First-principles data

compound & symmetry & system & functional & remark & result \\
\hline
triclinic Cu$_{2}$Ba$_{2}$F$_{7}$ & P$\bar{1}$ & - & r²SCAN & - & elastic modulus c$_{24}$ -11.1 GPa; elastic modulus c$_{25}$ 5.3 GPa; elastic modulus c$_{26}$ -13.4 GPa; elastic modulus c$_{34}$ -13.8 GPa; elastic modulus c$_{35}$ -0.7 GPa; elastic modulus c$_{36}$ -5.9 GPa \\
(20$\bar{1}$)-oriented α-Ga$_{4}$GeO$_{8}$ surface & C2/m & O-terminated, with Ga beneath & r²SCAN & - & surface energy γ 0.91 J m⁻² \\
monoclinic AgTeSe$_{3}$ & C2/m & - & r²SCAN+rVV10 & - & Ag 4d projected DOS at the Fermi level (states/eV per Ag atom) 0.029; Te 5s projected DOS at the Fermi level (states/eV per Te atom) 0.001; Te 5p projected DOS at the Fermi level (states/eV per Te atom) 0.036; Se 4p projected DOS at the Fermi level (states/eV per Se atom) 0.079 \\
InBPSb & P3m1 & - & HSE & - & CBM effective mass 0.26 m_0 \\
monoclinic C$_{6}$H$_{6}$NO$_{6}$P & P2$_{1}$ & - & r²SCAN+rVV10 & - & E$_{hull}$ 345 meV per atom; E$_{coh}$ 4.93 eV/atom; calculated density 1.87 g cm⁻³ \\
WMoRh2 & Pmm2 & - & TM & doubtful & average band velocity magnitude at E$_{F}$ 4.979 10⁵ m/s \\
corundum-type indium(III) sulfide & - & - & r²SCAN & - & percent expansion of the a axis for 1% volume expansion 0.29; percentage lattice strain Δc/c at 1% volume dilatation 0.41 \\
orthorhombic copper germanium sulfide & Imm2 & Al incorporated on the Ge sublattice, defect formation energy minimized over growth conditions & r²SCAN with HSE06 band edges & - & defect formation energy at the valence band maximum (q = 0) 0.69 eV; defect formation energy at the valence band maximum (q = -1) 0.72 eV \\
hexagonal PbZnYb & P6$_{3}$mc & - & r²SCAN + spin-orbit coupling & The undoped crystal's own electrons and holes change the coefficient by 10 μV/K or more up to 10²¹ per cm³ at 300 K, up to 10²¹ at 600 K and up to 10²¹ at 900 K, and the second set's often at heavier doping and lower temperature too. Those values, of which some even have their sign reversed, hang on the overlap, and on giving electrons and holes the same relaxation time. r2SCAN can close a real gap & intrinsic electron or hole concentration at room temperature 1.1e+21 cm^-3; intrinsic electron or hole concentration at 600 K 1.7e+21 cm^-3; intrinsic electron or hole concentration at 900 K 2.3e+21 cm^-3 \\
La3TiAs5 & P63/mcm & holes & r²SCAN + spin-orbit coupling & The undoped crystal's own electrons and holes change the coefficient by 10 μV/K or more up to 10²¹ per cm³ at 300 K, up to 10²¹ at 600 K and up to 10²¹ at 900 K, and the second set's often at heavier doping and lower temperature too. Those values hang on the overlap, and on giving electrons and holes the same relaxation time. r2SCAN can close a real gap. HSE06 gives these bands no gap & Seebeck coefficient (1e+18 cm⁻³ doping, 900 K) 27 μV K⁻¹; Seebeck coefficient (1e+19 cm⁻³ doping, 900 K) 27 μV K⁻¹; Seebeck coefficient (1e+20 cm⁻³ doping, 900 K) 26 μV K⁻¹; Seebeck coefficient (1e+21 cm⁻³ doping, 900 K) 21 μV K⁻¹ \\
Sc4HfZr & C2/c & - & r²SCAN & - & worst-axis ρ$_{0λ}$ 34.6 ×10⁻¹⁶ Ω m²; degree of spin polarization of the current -3 % \\
tetragonal Mn$_{2}$VNb & P4/mmm & - & r²SCAN & - & wavelength of the reflectance dip 520 nm; minimum reflectance of the dip 47 % \\
orthorhombic GaCe & Cmcm & - & r²SCAN & - & worst-axis ρ$_{0λ}$ 33.1 ×10⁻¹⁶ Ω m²; degree of spin polarization of the current -1 % \\
rhombohedral InSe(0001)/cubic CdS(111)A interface & - & - & r²SCAN+rVV10 & - & work of separation 0.374 J m⁻²; shortest nearest-neighbour distance across the interface 3.03 angstrom; interface dipole (ID) -0.391 eV \\
monoclinic Ru$_{2}$Bi$_{5}$O$_{12}$ & C2/m & - & r²SCAN & - & elastic modulus c$_{46}$ 4.6 GPa \\
rhombohedral cesium nitrate & R32 & - & LDA & - & hole effective mass (harmonic mean over directions) 3.311 m_0; elastic stiffness coefficient c$_{11}$ 30.33 GPa; elastic stiffness coefficient c$_{12}$ 18.83 GPa; elastic stiffness coefficient c$_{13}$ 17.97 GPa; elastic stiffness coefficient c$_{33}$ 17.21 GPa \\
trigonal TiSi$_{3}$C$_{4}$ & P3m1 & P = 5 GPa & mBEEF & - & theoretical E$_{gap}$ 1.34 eV \\
trigonal Al$_{2}$GaNP$_{2}$ & P3m1 & -1% biaxial strain parallel to (0001) & r²SCAN & - & lowest q = 0 optical phonon frequency ν$_{opt}$ (minus sign if imaginary) 84.19 cm^-1 \\
rhombohedral Mn$_{7}$F$_{16}$ & R$\bar{3}$ & - & r²SCAN+U & - & average Bader charge of Mn 1.78 e; average Bader charge of F -0.78 e \\
(11$\bar{2}$0)-oriented hexagonal CuSrAs surface & P$\bar{6}$m2 & 8.3-Å-thick slab & r²SCAN & - & surface electron affinity 2.79 eV \\
monoclinic CdHg$_{2}$S$_{3}$ & Cc & - & r²SCAN+rVV10 & - & rigidity modulus 14 GPa; Young's modulus E 39 GPa \\
tetragonal AlCu$_{2}$Ni & P4/mmm & - & LDA & - & lowest q = 0 optical phonon frequency ν$_{opt}$ (minus sign if imaginary) 182.4 cm^-1 \\
Ta2AuC & R-3m & - & r²SCAN & - & rigidity modulus 97.8 GPa; Young's modulus E 257 GPa; Poisson ratio 0.31; calculated density 16.1 g cm⁻³; bulk modulus under hydrostatic loading 229 GPa; elastic anisotropy index Aᵁ 0.62 \\
orthorhombic InPt$_{2}$La$_{2}$ & Cmmm & - & r²SCAN & - & DOS at E$_{F}$ with SOC 0.61 per eV per atom \\